Crystal; Symmetry; Functional; Result
AsAuBi8Cl9; P21/c; r2SCAN+rVV10; "bismuth 6s occupation number per atom 1.9; centre of gravity of the occupied Bi 6s states with respect to the top of the valence band -10.13 eV; bismuth 6p occupation number per atom 2.5; gold 5d occupation number per atom 9.6; centre of gravity of the occupied Au 5d states with respect to the top of the valence band -4.17 eV; arsenic 4s occupation number per atom 1.7"
V2MoPt8; C2/m; DFT (r2SCAN); "vanadium 3d occupation number per atom 3.8; barycentre of the filled part of the V 3d band referenced to the Fermi energy -2.21 eV; molybdenum 4d occupation number per atom 5.1; barycentre of the filled part of the Mo 4d band referenced to the Fermi energy -3.37 eV; platinum 5d occupation number per atom 8.9; barycentre of the filled part of the Pt 5d band referenced to the Fermi energy -3.91 eV"
BaCuP; I41md; DFT (r2SCAN); "barium 5p occupation number per atom 6.0; centre of gravity of the occupied Ba 5p states with respect to the top of the valence band -13.16 eV; copper 3d occupation number per atom 9.8; centre of gravity of the occupied Cu 3d states with respect to the top of the valence band -2.74 eV; phosphorus 3p occupation number per atom 4.7; centre of gravity of the occupied P 3p states with respect to the top of the valence band -2.23 eV"
BGa2La2Ru2; C2/m; DFT (r2SCAN); "lanthanum 5d occupation number per atom 2.0; barycentre of the filled part of the La 5d band referenced to the Fermi energy -2.34 eV; lanthanum 4f occupation number per atom 0.2; barycentre of the filled part of the La 4f band referenced to the Fermi energy -1.61 eV; ruthenium 4d occupation number per atom 7.3; barycentre of the filled part of the Ru 4d band referenced to the Fermi energy -2.25 eV"
Al3NiSc; P21/m; DFT (r2SCAN); "scandium 3d occupation number per atom 1.9; barycentre of the filled part of the Sc 3d band referenced to the Fermi energy -1.70 eV; nickel 3d occupation number per atom 8.9; barycentre of the filled part of the Ni 3d band referenced to the Fermi energy -2.50 eV; aluminum 3p occupation number per atom 2.3; barycentre of the filled part of the Al 3p band referenced to the Fermi energy -3.52 eV"
Ba3In2Te6; C2/c; r2SCAN+rVV10; "barium 5p occupation number per atom 6.0; centre of gravity of the occupied Ba 5p states with respect to the top of the valence band -13.19 eV; indium 5s occupation number per atom 1.1; centre of gravity of the occupied In 5s states with respect to the top of the valence band -5.88 eV; indium 5p occupation number per atom 1.9; tellurium 5s occupation number per atom 1.8"
Zr7Ni3; P63mc; DFT (r2SCAN); "zirconium 4d occupation number per atom 3.1; barycentre of the filled part of the Zr 4d band referenced to the Fermi energy -1.72 eV; nickel 3d occupation number per atom 8.8; barycentre of the filled part of the Ni 3d band referenced to the Fermi energy -2.65 eV"
Ag2CaSn; Pmmn; DFT (r2SCAN); "silver 4d occupation number per atom 9.9; barycentre of the filled part of the Ag 4d band referenced to the Fermi energy -5.22 eV; tin 5s occupation number per atom 1.6; barycentre of the filled part of the Sn 5s band referenced to the Fermi energy -7.55 eV; tin 5p occupation number per atom 3.8; barycentre of the filled part of the Sn 5p band referenced to the Fermi energy -2.44 eV"
CsO4PPb; Pnma; DFT (r2SCAN); "cesium 5p occupation number per atom 5.9; centre of gravity of the occupied Cs 5p states with respect to the top of the valence band -6.44 eV; lead 6s occupation number per atom 1.8; centre of gravity of the occupied Pb 6s states with respect to the top of the valence band -5.10 eV; lead 6p occupation number per atom 0.9; centre of gravity of the occupied Pb 6p states with respect to the top of the valence band -2.93 eV"
MoSi; P213; DFT (r2SCAN); "molybdenum 4d occupation number per atom 5.4; barycentre of the filled part of the Mo 4d band referenced to the Fermi energy -2.81 eV; silicon 3p occupation number per atom 2.6; barycentre of the filled part of the Si 3p band referenced to the Fermi energy -3.86 eV"
NiTi; I4/mmm; DFT (r2SCAN); "titanium 3d occupation number per atom 3.0; barycentre of the filled part of the Ti 3d band referenced to the Fermi energy -2.16 eV; nickel 3d occupation number per atom 8.8; barycentre of the filled part of the Ni 3d band referenced to the Fermi energy -2.45 eV"
AsLa4S3; I4/mmm; r2SCAN+rVV10; "lanthanum 5d occupation number per atom 2.0; lanthanum 4f occupation number per atom 0.2; barycentre of the filled part of the La 4f band referenced to the Fermi energy -2.43 eV; arsenic 4s occupation number per atom 1.4; barycentre of the filled part of the As 4s band referenced to the Fermi energy -10.69 eV; arsenic 4p occupation number per atom 3.7"
Ga4InSn; P6/mmm; DFT (r2SCAN); "indium 5s occupation number per atom 1.4; barycentre of the filled part of the In 5s band referenced to the Fermi energy -3.99 eV; indium 5p occupation number per atom 1.3; barycentre of the filled part of the In 5p band referenced to the Fermi energy -3.81 eV; gallium 4s occupation number per atom 1.1; barycentre of the filled part of the Ga 4s band referenced to the Fermi energy -6.33 eV"
CeGe2Ir2; P4/nmm; DFT (r2SCAN); "germanium 4s occupation number per atom 1.3; barycentre of the filled part of the Ge 4s band referenced to the Fermi energy -9.46 eV; germanium 4p occupation number per atom 2.7; barycentre of the filled part of the Ge 4p band referenced to the Fermi energy -3.96 eV"
Fe8ScTa3; R3m; DFT (r2SCAN); "scandium 3d occupation number per atom 2.0; barycentre of the filled part of the Sc 3d band referenced to the Fermi energy -2.24 eV; tantalum 5d occupation number per atom 4.1; barycentre of the filled part of the Ta 5d band referenced to the Fermi energy -2.61 eV; iron 3d occupation number per atom 6.8; barycentre of the filled part of the Fe 3d band referenced to the Fermi energy -2.69 eV"
CoCuS4Ti; Imma; DFT (r2SCAN); "sulfur 3p occupation number per atom 4.7; barycentre of the filled part of the S 3p band referenced to the Fermi energy -4.00 eV"
Ga16Os7Zr6; Fm-3m; DFT (r2SCAN); "zirconium 4d occupation number per atom 3.1; barycentre of the filled part of the Zr 4d band referenced to the Fermi energy -2.49 eV; osmium 5d occupation number per atom 7.2; barycentre of the filled part of the Os 5d band referenced to the Fermi energy -2.61 eV; gallium 4s occupation number per atom 1.0; barycentre of the filled part of the Ga 4s band referenced to the Fermi energy -7.42 eV"
AuIn3Pd4; P4/mmm; DFT (r2SCAN); "indium 5p occupation number per atom 2.1; barycentre of the filled part of the In 5p band referenced to the Fermi energy -3.90 eV"
Cd4Te3Se; Pmm2; r2SCAN+rVV10; "selenium 4p occupation number per atom 5.2; centre of gravity of the occupied Se 4p states with respect to the top of the valence band -2.42 eV"
LaNi2Si4Y; Amm2; DFT (r2SCAN); "lanthanum 5d occupation number per atom 2.5; barycentre of the filled part of the La 5d band referenced to the Fermi energy -2.90 eV; lanthanum 4f occupation number per atom 0.2; barycentre of the filled part of the La 4f band referenced to the Fermi energy -1.97 eV; yttrium 4d occupation number per atom 2.2; barycentre of the filled part of the Y 4d band referenced to the Fermi energy -2.82 eV"
brownmillerite-type Ca2FeGaO5; -; r2SCAN+U; "iron 3d occupation number per atom 5.7; centre of gravity of the occupied Fe 3d states with respect to the top of the valence band -5.90 eV; gallium 4s occupation number per atom 0.5; centre of gravity of the occupied Ga 4s states with respect to the top of the valence band -6.62 eV; gallium 4p occupation number per atom 0.8; centre of gravity of the occupied Ga 4p states with respect to the top of the valence band -4.31 eV"
Rb3AcPu2S6; C2/m; r2SCAN+rVV10; "plutonium 5f occupation number per atom 5.3; centre of gravity of the occupied Pu 5f states with respect to the top of the valence band -0.67 eV; sulfur 3p occupation number per atom 4.8; centre of gravity of the occupied S 3p states with respect to the top of the valence band -2.62 eV"
Au11CaGe; C2/m; DFT (r2SCAN); "gold 5d occupation number per atom 9.8; barycentre of the filled part of the Au 5d band referenced to the Fermi energy -4.48 eV; germanium 4s occupation number per atom 1.7; barycentre of the filled part of the Ge 4s band referenced to the Fermi energy -9.10 eV; germanium 4p occupation number per atom 3.1; barycentre of the filled part of the Ge 4p band referenced to the Fermi energy -4.42 eV"
FeKN3Np; P-1; DFT (r2SCAN); "potassium 3p occupation number per atom 6.0; centre of gravity of the occupied K 3p states with respect to the top of the valence band -14.60 eV; iron 3d occupation number per atom 6.3; centre of gravity of the occupied Fe 3d states with respect to the top of the valence band -3.23 eV; neptunium 6d occupation number per atom 1.8; centre of gravity of the occupied Np 6d states with respect to the top of the valence band -3.58 eV"
Al8Cu4Pr; I4/mmm; DFT (r2SCAN); "praseodymium 5d occupation number per atom 2.8; barycentre of the filled part of the Pr 5d band referenced to the Fermi energy -2.87 eV; copper 3d occupation number per atom 9.7; barycentre of the filled part of the Cu 3d band referenced to the Fermi energy -4.30 eV; aluminum 3p occupation number per atom 2.3; barycentre of the filled part of the Al 3p band referenced to the Fermi energy -4.31 eV"
LaPdPtSi2; P4/nmm; DFT (r2SCAN); "lanthanum 5d occupation number per atom 2.2; barycentre of the filled part of the La 5d band referenced to the Fermi energy -2.83 eV; lanthanum 4f occupation number per atom 0.2; barycentre of the filled part of the La 4f band referenced to the Fermi energy -2.27 eV; palladium 4d occupation number per atom 9.2; barycentre of the filled part of the Pd 4d band referenced to the Fermi energy -3.70 eV"
CdEu2Tl; Fm-3m; DFT (r2SCAN); "europium 5d occupation number per atom 1.7; barycentre of the filled part of the Eu 5d band referenced to the Fermi energy -2.09 eV; europium 4f occupation number per atom 6.9; barycentre of the filled part of the Eu 4f band referenced to the Fermi energy -0.46 eV; cadmium 4d occupation number per atom 9.9; barycentre of the filled part of the Cd 4d band referenced to the Fermi energy -9.04 eV"
LaPd2Sb2Sr; P63/mmc; r2SCAN+rVV10; "antimony 5s occupation number per atom 1.6; barycentre of the filled part of the Sb 5s band referenced to the Fermi energy -9.35 eV; antimony 5p occupation number per atom 3.9; barycentre of the filled part of the Sb 5p band referenced to the Fermi energy -2.37 eV"
HfTiSn; P-62m; DFT (r2SCAN); "tin 5p occupation number per atom 3.2; barycentre of the filled part of the Sn 5p band referenced to the Fermi energy -2.91 eV"
Pd2SnTi2; Cmcm; DFT (r2SCAN); "tin 5p occupation number per atom 3.0; barycentre of the filled part of the Sn 5p band referenced to the Fermi energy -3.50 eV"
TlSrYCl6; P-31c; r2SCAN+rVV10; "thallium 6s occupation number per atom 2.0; centre of gravity of the occupied Tl 6s states with respect to the top of the valence band -2.74 eV; thallium 6p occupation number per atom 0.7; yttrium 4d occupation number per atom 1.6; chlorine 3p occupation number per atom 5.6; centre of gravity of the occupied Cl 3p states with respect to the top of the valence band -1.87 eV"
Ba2Sr3In4; P-3m1; DFT (r2SCAN); "barium 5p occupation number per atom 6.0; barycentre of the filled part of the Ba 5p band referenced to the Fermi energy -14.14 eV; indium 5s occupation number per atom 1.6; barycentre of the filled part of the In 5s band referenced to the Fermi energy -5.15 eV; indium 5p occupation number per atom 2.8; barycentre of the filled part of the In 5p band referenced to the Fermi energy -1.18 eV"